Calculated properties

- Ti12MnC6 [R-3]: r²SCAN volume of the conventional unit cell (hexagonal axes, Z = 3) 766.6 Å³